{"compound": "Al₇CoMoRu₂", "space_group": "#8", "method": "r2SCAN+rVV10", "remark": "another spin order may be lower", "magnetic moment per formula unit [μB]": 1.72}
{"compound": "TiMn2Pt", "space_group": "F-43m", "method": "PBE", "total spin moment [μB/formula unit]": 3.93}
{"compound": "Lu₂Si₂O₇ (lutetium disilicate)", "space_group": "#14", "method": "HSE06", "total magnetic moment [μB/formula unit]": 0.00}
{"compound": "NTa₃", "space_group": "#70", "method": "r2SCAN", "net moment per formula unit [μB]": 0.00}
{"compound": "MnRh₃Sb₄", "space_group": "#55", "method": "r2SCAN+rVV10", "magnetic moment [μB per formula unit]": 0.00}
{"compound": "F₆Fr₂HgRb", "space_group": "#225", "method": "r2SCAN", "magnetic moment [μB/formula unit]": 1.0}
{"compound": "NiAs-type manganese monoselenide", "method": "r2SCAN", "total magnetic moment [μB/formula unit]": 0.00}
{"compound": "CdClS₂Sb", "space_group": "#62", "method": "r2SCAN+rVV10", "magnetic moment [μB per formula unit]": 0.00}